DFT results

Within r²SCAN, Si(110) covered by LaIr2 is found to have an interface energy of -0.18 J/m².

Within r²SCAN+rVV10 with HSE06 band edges, Mo(110) [Im-3m]/MgCN2(01-12) [R-3m] (remark: this method failed a lab check: a barrier's change between two metals on one substrate) is found to have an electron barrier of 1.86 eV and a hole barrier of 3.17 eV.

Pd3Te2 (No. 155) was studied in r²SCAN, where its shear modulus equals 33.0 GPa, its Young's modulus equals 87.7 GPa, its Poisson ratio equals 0.33, its density equals 8.86 g/cm³, its hydrostatic bulk modulus equals 85.9 GPa and its universal anisotropy index equals 0.51. When Pd3Te2 (Rh3Te2 type, Cmcm) is measured, the density is 9.87 g/cm³ (X-ray density, X-ray diffraction).

Within r²SCAN, Y2OC2N4 (No. 15) (calculated at 300 K) is found to have a lattice thermal conductivity (a) of 4.1 W/(m K), a lattice thermal conductivity (b) of 4.3 W/(m K) and a lattice thermal conductivity (c) of 5.3 W/(m K).